Calculated properties

At the r2SCAN level, BaPtHg (Pnma) shows a conventional cell volume (12 atoms) of 321.0 Å³. According to r2SCAN, Na3Ce2PrS6 (C2/m) has a conventional cell volume of 597.8 Å³ and a number of formula units Z of 2. At the r2SCAN+rVV10 level, HgCdSe2 (P3m1) shows a conventional cell volume of 114.9 Å³ and a number of formula units Z of 1. At the PBEsol level, CdHgO2 (P3m1) shows a conventional cell volume of 67.02 Å³ and a number of atoms in the cell of 4. According to PBE, Zn2SSe (P3m1) has a conventional cell volume of 87.15 Å³ and a number of formula units Z of 1. At the MS0 level, Ag2In (C2/c) shows a conventional cell volume of 221.0 Å³, a number of formula units Z of 4 and a volume per atom of 18.41 Å³. According to LAK, PtMn (Pm-3m) (remark: not the ground state) has a conventional cell volume of 31.41 Å³ and a number of formula units Z of 1. According to PBEsol, magnesium silicon nitride (MgSiN2) (R-3m) has a conventional cell volume (hexagonal axes, 12 atoms) of 101.2 Å³ and a volume per atom of 8.431 Å³. According to PET-MAD-S 1.6 (machine-learned potential), Ra2SH2 (I4/mmm) has a conventional cell volume (Z = 2) of 254.8 Å³ and a volume per atom of 25.48 Å³. At the r2SCAN level, CeHf3Zr4O16 (I-4m2) shows a conventional cell volume of 552.0 Å³, a number of formula units Z of 2 and a volume per atom of 11.50 Å³. According to r2SCAN, Y2Co2Sn (P2/m) has a conventional cell volume (5 atoms) of 104.0 Å³. At the PBEsol level, Zr3Ga3Al (C2/m) shows a conventional cell volume (Z = 4) of 508.7 Å³ and a volume per atom of 18.17 Å³.